First-principles data

r2SCAN+rVV10 gives BaIn2Bi [Cmcm, #63] a formation energy of -0.58 eV per atom.
r2SCAN meta-GGA predicts that WNi9In2 [P4/mmm, #123] has a formation energy of -0.07 eV per atom.
HSE06 hybrid DFT gives LaYCu2Ga2 [P-3m1, #164] a formation energy of -0.54 eV per atom.
optPBE-vdW predicts that Ba3Ag2Sb4 [C2/m, #12] (remark: doubtful: it includes the strain energy of another functional's geometry) has a formation energy of -0.75 eV per atom.